Calculated properties

- orthorhombic Gd4C2Br3 in Pnma, orthorhombic: DFT-r2SCAN Gd 5d PDOS at EF (states/eV/Gd atom) 0.37, Gd 4f PDOS at EF (states/eV/Gd atom) 0.005, C 2p PDOS at EF (states/eV/C atom) 0.049, Br 4p PDOS at EF (states/eV/Br atom) 0.024
- triclinic CuAg2LaF8 in P-1, triclinic: DFT-r2SCAN spin polarisation at the Fermi level 100 %
- tetragonal MnAg2GeS4 in I-4, tetragonal: DFT-r2SCAN vibrational Helmholtz free energy at 50 K 33 meV/atom, vibrational Helmholtz free energy at 100 K 28 meV/atom, vibrational Helmholtz free energy at 200 K 6 meV/atom, vibrational Helmholtz free energy at 298 K -26 meV/atom, vibrational Helmholtz free energy at 600 K -166 meV/atom, vibrational Helmholtz free energy at 1000 K -410 meV/atom
- C26H38N4NiO4 in P-1: r2SCAN+rVV10 principal component of the electric field gradient at the nickel site 8.05 ×10²¹ V/m², Ni quadrupolar asymmetry parameter ηQ 0.40, size of the Ni NMR quadrupolar coupling CQ 31.5 MHz, highest NQR transition frequency for Ni 16.2 MHz
- orthoferrite SmFeO3: vdW-DF2 (remark: 4f levels left out) computed band gap 0.6 eV [expt.: optical gap 2.06 eV]
- ML Bi2Se3/MoSi2(110) interface: r2SCAN+rVV10 with HSE06 band edges (remark: the sheet didn't stay whole; this method failed a lab check: a barrier's change between two contacts, against spectra) p-type SBH 1.695 eV
- orthorhombic Sn3PbTe4 in Cmmm, orthorhombic, n-type carriers: r2SCAN+SOC (remark: The undoped crystal's own electrons and holes change the coefficient by 10 μV/K or more up to 10¹⁹ per cm³ at 300 K, up to 10¹⁹ at 600 K and up to 10²⁰ at 900 K, and the second set's often at heavier doping and lower temperature too. Those values, of which some even have their sign reversed, hang on the gap, and on giving electrons and holes the same relaxation time. r2SCAN usually makes a gap too narrow. HSE06 gives these bands a gap of 0.05 eV) S (900 K, doping 1e+18 cm⁻³) 63 uV/K, S (900 K, doping 1e+19 cm⁻³) 18 uV/K, S (900 K, doping 1e+20 cm⁻³) -180 uV/K, S (900 K, doping 1e+21 cm⁻³) -129 uV/K
- Pd3SnO8 in P2: DFT-r2SCAN largest eigenvalue of κ_lat (r2SCAN, phonon BTE, T = 300 K) 29.40 W m-1 K-1
- pyrochlore V2Lu2O7, 9 GPa: DFT-HSE06 (remark: doubtful) computed band gap 2.0 eV
- hexagonal HgMg2BN3 in P6_3/mmc, hexagonal: DFT-r2SCAN volumetric mass density 5.057 g cm⁻³, mean nearest-neighbor separation 1.805 Å, length of lattice vector a 3.704 Å, cell length c 16.70 Å, average nearest-neighbor distance at the 3-coordinate Hg site 2.139 Å
- orthorhombic SnO4Se in Ima2, orthorhombic: DFT-r2SCAN maximum phonon wavenumber 925 cm-1, highest zone-center longitudinal optical phonon frequency 925 cm-1, arithmetic mean of the phonon frequencies 369 cm-1, θD (from mean phonon frequency) 708 K, maximum phonon gap 17 cm-1, vibrational zero-point energy 68.6 meV/atom
- Pm-3m TmAu(110)/F-43m CdSe(110): r2SCAN+rVV10 shortest interatomic distance across the interface 2.68 Å, interface dipole Δ -0.966 eV